Calculated properties

| Crystal | Symmetry | Case | Theory | Result |
|---|---|---|---|---|
| ordered In0.75Al0.25Sb0.625As0.375 | C2, #5 | - | DFT-PBE | density 5.089 g/cm³; mean distance to the nearest neighbour 2.658 Å; lattice constant a 9.011 Å; lattice constant b 12.71 Å; lattice constant c 8.983 Å; β of the conventional cell 90.05 ° |
| Mo2CAl | P-6m2, #187 | on the lattice of Mo2CSi | DFT (LDA) | density of states within about 0.2 eV of the Fermi level 0.525 states/eV per atom; mean Fermi velocity 3.888 10⁵ m/s |
| ZrNbCN | I41md, #109 | - | DFT-r2SCAN | lowest optical phonon at the zone centre (negative if imaginary) 152.4 cm⁻¹ |
| rock-salt indium nitride | Fm-3m, #225 | (001) face, 7.1 Å film | DFT-PBE | work function 4.3 eV |